| compound | space group | functional | result |
|---|---|---|---|
| PdSn2 | I41/acd, no. 142 | B3LYP | unit-cell volume (Z = 16) 1111 Å³ |
| RuO2 | P42/mnm | DFT (PBE) | cell volume 63.77 Å³; number of atoms in the cell 6; volume per atom 10.63 Å³ |
| Cu3AgPb2S4Se2 | P1, no. 1 | PET-OMat-S (machine-learned potential) | volume of the conventional unit cell (12 atoms) 284.1 Å³ |
| TiTaVO6 | Pc, no. 7 | r²SCAN+U | conventional cell volume 387.0 Å³; number of atoms in the cell 36; volume per atom 10.75 Å³ |
| TaVRh2 | P4/mmm | DFT (r2SCAN) | cell volume (4 atoms) 58.13 Å³ |
| AuMg3Zn2 | Amm2, no. 38 | DFT (PBEsol) | cell volume 204.5 Å³; number of atoms in the cell 12 |
| TiTaNb2 | F-43m, no. 216 | DFT (r2SCAN) | unit cell volume 285.6 Å³; number of formula units Z 4 |
| Sc2CuIn | P4/mmm, no. 123 | SG4 | volume of the unit cell 77.07 Å³; number of atoms in the cell 4 |